Computed values

Task: estimate the r²SCAN result for NaIr₄S₈ (No. 8).
Answer: energy above the hull (EAH) 0.0 meV/atom, cohesion energy 4.73 eV per atom, density of states at the Fermi level 0.30 per eV per atom, bare electronic specific heat coefficient γ 9.1 mJ/(mol K²), volumetric mass density 7.44 g/cm3 and E_form (SOC) -0.636 eV per atom

Q: What does r²SCAN give for Pd₅ZnSe (No. 123)?
A: The energy above the hull (EAH) is 0.0 meV/atom, the cohesion energy is 3.84 eV per atom, the density of states at the Fermi level is 0.26 per eV per atom, the bare electronic specific heat coefficient γ is 4.27 mJ/(mol K²) and the volumetric mass density is 10.26 g/cm3.